First-principles data

Crystal  Space group  Case  Method  Result
SnMgCa  P21/m, #11  -  r2SCAN meta-GGA  NN Mg–Sn separation 2.91 Å; NN Ca–Sn separation 3.26 Å
PdNi9Fe2  P4/mmm, #123  -  r²SCAN + spin-orbit coupling  spin contribution to the magnetization 1.11 T
NiSr2N2  I4/mmm, #139  at a temperature of 600 K  r2SCAN meta-GGA  phononic part of the thermal conductivity for heat flow along the crystallographic a axis 4.2 W/m-K; lattice thermal conductivity along [010] 4.2 W/m-K; c-axis phonon thermal conductivity kph 4.7 W/m-K
Ga2Zn2AgCa  P-3m1, #164  -  r2SCAN meta-GGA  stiffness coefficient c11 138 GPa; stiffness coefficient c12 53.4 GPa; stiffness coefficient c13 31.4 GPa; stiffness coefficient c33 85.8 GPa; stiffness coefficient c44 27.7 GPa; stiffness coefficient c14 7.6 GPa